DFT results

* rhombohedral YCr(BO₃)₂ in R-3, rhombohedral: hybrid DFT (HSE06) unit cell volume (hexagonal axes, Z = 3) 304.5 Å³
* orthorhombic ScB₃O₆ in Ibam, orthorhombic: DFT (r2SCAN) volume of the unit cell 356.0 Å³, number of formula units Z 4
* Mn2FeSn in F-43m: PET-OMat-S (machine-learned potential) cell volume V (Z = 4) 216.5 Å³
* Mo2S3Se in Pm: PBE+D3(BJ) unit cell volume 106.7 Å³, number of formula units Z 1
* Fe3CoNi in Fmm2: PET-OMat-S (machine-learned potential) volume of the conventional unit cell (20 atoms) 227.9 Å³, volume per atom 11.39 Å³
* monoclinic Sc₆InBAl₄N₁₂ in Cm, monoclinic: PET-OMAD-S+D3(BJ) (machine-learned potential) unit cell volume 571.7 Å³, number of formula units Z 2
* tetragonal LaPd₂SbAs in P4/nmm, tetragonal: PET-OMat-S (machine-learned potential) volume of the unit cell (10 atoms) 216.4 Å³
* TiIn in P4/mmm: MS2 unit-cell volume 37.20 Å³, number of formula units Z 1
* trigonal Hg₃AsBr₃ in P-3m1, trigonal: HSE06+D3 volume of the unit cell 407.5 Å³, number of formula units Z 2, volume per atom 29.11 Å³
* monoclinic LiCuIn₂TeSe₃ in Cm, monoclinic: DFT (r2SCAN) cell volume 428.4 Å³, number of atoms in the cell 16
* monoclinic PdTeSe in C2/m, monoclinic: SevenNet-l3i5 (machine-learned potential) cell volume (Z = 4) 274.7 Å³, volume per atom 22.89 Å³
* monoclinic HgCd₃S₄ in Cm, monoclinic: DFT (PBE) unit-cell volume 421.4 Å³, number of atoms in the cell 16, volume per atom 26.34 Å³
* rock-salt NbC in Fm-3m, cubic: optB86b-vdW cell volume 89.43 Å³, number of formula units Z 4
* rhombohedral CoNiCl₆ in R3m, rhombohedral: rev-vdW-DF2 cell volume V (hexagonal axes, Z = 9) 1522 Å³
* YC8 in P6/mmm: r2SCAN+rVV10 unit cell volume (9 atoms) 92.85 Å³, volume per atom 10.32 Å³
* In3BP3Sb in Amm2: r2SCAN0 cell volume V 372.4 Å³, number of formula units Z 2
* monoclinic MoFeAl₆ in C2/m, monoclinic: EAM (force field) (remark: doubtful: it relaxed to a cell whose proportions differ from the given one's by over 8%) unit-cell volume 260.2 Å³, number of atoms in the cell 16
* La3Y2Ta2O12 in Cm: DFT (r2SCAN) cell volume V 557.6 Å³, number of atoms in the cell 38, volume per atom 14.67 Å³
* alpha-MnSO₄: optB86b-vdW unit cell volume 288.0 Å³, number of formula units Z 4
* CuCd(SeO3)2 in P21/c: RPBE (remark: it relaxed far from the starting structure) cell volume (40 atoms) 720.0 Å³
* zircon-type LuVO₄: DFT (r2SCAN) volume of the unit cell 306.0 Å³, number of atoms in the cell 24
* hexagonal NbAu₂ in P6/mmm, hexagonal: vdW-DF2 volume of the unit cell 57.93 Å³, number of atoms in the cell 3
* orthorhombic ErPtAl in Pnma, orthorhombic: DFT (r2SCAN) unit cell volume 229.2 Å³, number of formula units Z 4
* cubic RbBaP in F-43m, cubic: PET-OMAD-S (machine-learned potential) cell volume 457.3 Å³, number of formula units Z 4, volume per atom 38.11 Å³